DFT results

DFT-HSE06 gives Cu2SSe3SnZn [P1] a calculated band gap of 0.91 eV. Measurements on Cu2ZnSn(S0.25Se0.75)4 (alloy, kesterite, I-4) find an optical gap of 1.1 eV (film, solar cell absorber, S/(S+Se) ratio by EDS, external quantum efficiency).